{"compound": "KPH2Se2", "space_group": "C2/c", "method": "r²SCAN+rVV10", "unit-cell volume [Å³]": 601.2, "number of formula units Z": 4}
{"compound": "As2SSe2", "space_group": "C2/m", "method": "r²SCAN+D3(BJ)", "unit-cell volume (Z = 4) [Å³]": 472.8}
{"compound": "In3AlN4", "space_group": "Pm", "method": "GGA-PBE", "unit-cell volume [Å³]": 232.6, "number of atoms in the cell": 16, "volume per atom [Å³]": 14.54}
{"compound": "Mg3ZnO4", "space_group": "R-3m", "method": "GGA-PBEsol", "unit-cell volume (hexagonal axes) [Å³]": 226.5, "number of formula units Z": 3}